Calculated properties

Formula; Method; Result
I41/amd TiO2(112) on a R-3 La4Ti3O12(10-14) substrate, fit 2; r2SCAN+rVV10; "ideal work of separation 1.37 J m-2; shortest nearest-neighbor distance across the interface 1.84 angstrom; interface dipole (ID) 2.01 eV"
F-43m ScPtSb(110) on a Pm-3m TlCl(110) substrate, fit 2; r2SCAN+rVV10; "ideal work of separation 1.03 J m-2; shortest nearest-neighbor distance across the interface 2.49 angstrom; interface dipole (ID) 0.464 eV"
F-43m ScPtSb(110) on a R-3m AgInO2(01-12) substrate, fit 2; r2SCAN+rVV10; "ideal work of separation 1.40 J m-2; shortest nearest-neighbor distance across the interface 1.97 angstrom; interface dipole (ID) -0.504 eV"
Fm-3m NiSi2(111) on Fd-3m TiW(111) [bcc (111)]; r2SCAN+rVV10; "ideal work of separation 4.33 J m-2; shortest nearest-neighbor distance across the interface 2.35 angstrom; contact potential difference Φ(film) − Φ(substrate) 1.32 eV"
R-3c LaAlO3(10-14) on a P21/m HfS3(001) substrate; r2SCAN+rVV10; "ideal work of separation 0.39 J m-2; shortest nearest-neighbor distance across the interface 3.07 angstrom; interface dipole (ID) 0.24 eV"
NiAl(110) on TaN-ended TaN(11−21) (ε-TaN structure); r2SCAN+rVV10; "ideal work of separation 2.91 J m-2; work of adhesion (capped at twice the metal surface energy) 2.91 J m-2; θc 63 deg; equilibrium interface separation deq 2.08 angstrom"
Pmn21 AgCd2GaS4(100) on a F-43m AlAs(110) substrate; r2SCAN+rVV10; "ideal work of separation 0.783 J m-2; shortest nearest-neighbor distance across the interface 2.27 angstrom; interface dipole (ID) 0.151 eV"
Fd-3m LaRu2(110) on a Fd-3m LiGa(110) substrate; r2SCAN+rVV10; "ideal work of separation 2.61 J m-2; shortest nearest-neighbor distance across the interface 2.40 angstrom; contact potential difference Φ(film) − Φ(substrate) 0.29 eV"